Crystal & Space group & Method & Result \\
\hline
cubic LiTl$_2$ScCl$_6$ & Fm$\bar{3}$m, no. 225 & r²SCAN+rVV10 shifted to the HSE06 gap & onset of direct absorption at 10 per μm 5.63 eV; direct absorption at 589 nm 0.00 per μm; efficiency of an ideal solar cell 0.5 μm thick by direct absorption 0.0 % \\
monoclinic KNaPt(CN)$_4$·3H$_2$O & Cc, no. 9 & r²SCAN+rVV10 shifted to the HSE06 gap & onset of direct absorption at 10 per μm 1.88 eV; efficiency of an ideal solar cell 0.5 μm thick by direct absorption 23.8 % \\
cubic Li$_4$Ag$_3$SrF$_{12}$ & Im$\bar{3}$, no. 204 & r²SCAN shifted to the HSE06 gap & onset of direct absorption at 10 per μm 5.05 eV; direct absorption at 589 nm 0.00 per μm; efficiency of an ideal solar cell 0.5 μm thick by direct absorption 0.5 % \\
cubic Cs$_2$TiF$_6$ & Fm$\bar{3}$m, no. 225 & r²SCAN shifted to the HSE06 gap & onset of direct absorption at 10 per μm 7.61 eV; direct absorption at 589 nm 0.00 per μm; efficiency of an ideal solar cell 0.5 μm thick by direct absorption 0.0 % \\
cubic ordered Hg$_{0.25}$Cd$_{0.75}$F$_2$ & Pm$\bar{3}$m, no. 221 & r²SCAN shifted to the HSE06 gap & onset of direct absorption at 10 per μm 5.73 eV; direct absorption at 589 nm 0.00 per μm; efficiency of an ideal solar cell 0.5 μm thick by direct absorption 0.0 % \\